First-principles data

| Compound | Space group | System | Functional | Result | observed |
|---|---|---|---|---|---|
| SrBi₅O₉ | P1 | - | r2SCAN+rVV10 | C44 22.2 GPa; C55 22.0 GPa; C66 20.0 GPa; C14 2.8 GPa; C15 -0.7 GPa; C16 2.3 GPa | - |
| InGa₅P₄As₂ | P3m1 | with the lattice vectors of InAl₅P₄As₂ | r2SCAN | lowest ω_opt(Γ) (< 0 if imaginary) 38.84 cm⁻¹ | - |
| CoNi₂Cu | P4/mmm | - | r2SCAN | volume-normalised absorption cross-section of a small spherical particle in water over 400–700 nm 15 μm²/μm³; volume-normalised absorption cross-section of a small spherical particle in water over 700–1350 nm 3.2 μm²/μm³ | - |
| Mg₂Zr₃TaN₆ | C2/m | - | r2SCAN | Im ε_inter at ħω = 0.5 eV 18; Im ε_inter at ħω = 0.75 eV 4.4; Im ε_inter at ħω = 1 eV 3.8; Im ε_inter at ħω = 1.25 eV 8.4; Im ε_inter at ħω = 1.5 eV 13; Im ε_inter at ħω = 2 eV 4.3 | - |
| La₆Al₂GeS₁₄ | P3 | - | r2SCAN | total (electronic + ionic) dielectric constant 17 | - |
| IrPtNi₂Al₄ | I4mm | - | PBEsol | lowest ω_opt(Γ) (< 0 if imaginary) 92.76 cm⁻¹ | - |
| Ag₂HgSiTe₂Se₂ | C2 | temperature: 300 | HSE06 | largest eigenvalue of the κ_l tensor at 300 K (HSE06 + BTE) 0.53 W m⁻¹ K⁻¹; orientation-averaged phonon thermal conductivity at 300 K excluding phonon-isotope scattering (BTE with the HSE06 hybrid functional) 0.50 W m⁻¹ K⁻¹; τ_4ph⁻¹/τ_tot⁻¹ for heat-carrying phonons at T = 300 K (HSE06, Boltzmann equation) 32.6 %; cutoff MFP giving half of the total lattice thermal conductivity at 300 K by the BTE with the HSE06 hybrid functional 38.7 nm; lattice thermal conductivity κ_a at 300 K (Boltzmann transport, HSE06 hybrid functional) 0.51 W m⁻¹ K⁻¹; κ_lat along the b axis at 300 K from the phonon Boltzmann equation in HSE06 0.52 W m⁻¹ K⁻¹ | - |
| LaRhC2 | P41 | Ni substituting for Rh, 1 in 8 | HSE06 | calculated gap between the highest occupied and lowest unoccupied levels 0.000 eV | - |
| SnSb₄Se₇ | P3̄m1 | Br dopant on a Se site (site 4 of 4), 1/28 substitution | r2SCAN+rVV10 | calculated gap between the highest occupied and lowest unoccupied levels 0.000 eV | - |
| chromium(III) oxide chloride | Pmmn | - | optB86b-vdW | calculated minimum direct band gap 1.26 eV | band gap = 2.8 eV |
| Lu₄SnC₂Bi | P6̄m2 | - | HSE06 | second-order elastic constant C33 172.1 GPa; second-order elastic constant C44 50.91 GPa; polycrystalline Poisson's ratio ν (Hill average) 0.245; longitudinal sound speed in the polycrystalline material 3.971 km s⁻¹; transverse sound velocity v_t of the polycrystalline aggregate 2.309 km s⁻¹; Θ_D (elastic) 276.5 K | - |
| SiN2 | Pa-3 | - | HSE06 | calculated E_gap 6.7 eV | - |
| MgV4Ru5 | P4/mmm | - | r2SCAN | bulk modulus B_0 212 GPa | - |
| K₂LaAcTe₄ | P2/m | - | r2SCAN+rVV10 | per-atom electron population of the occupied K(3p) states 6.0; normalized first moment of the occupied K 3p projected density of states about the VBM -13.29 eV; per-atom electron population of the occupied La(5d) states 1.8; per-atom electron population of the occupied La(4f) states 0.2; normalized first moment of the occupied La 4f projected density of states about the VBM -0.63 eV; per-atom electron population of the occupied Ac(6d) states 1.9 | - |
| Ti3CTe | Cmcm | - | r2SCAN | Im ε_inter at ħω = 0.5 eV 76; Im ε_inter at ħω = 0.75 eV 55; Im ε_inter at ħω = 1 eV 36; Im ε_inter at ħω = 1.25 eV 26; Im ε_inter at ħω = 1.5 eV 22; Im ε_inter at ħω = 2 eV 16 | - |
| Ti4AuSi4 | C2/m | - | r2SCAN | DOS at the Fermi level 0.47 per eV per atom | - |